When the calcium palladium antimonide Ca₂Pd₃Sb₄ in I4/mmm is calculated with Eliashberg theory (on r2SCAN's linear response, with PBEsol's spin-orbit correction), the ξ_clean (r²SCAN, incl. spin-orbit coupling correction, if any) is 190 nm, the r2SCAN λ⟨ω²⟩ with spin-orbit correction where applied is 83 meV² and the ω_log (r2SCAN, with any SOC correction) is 7.8 meV.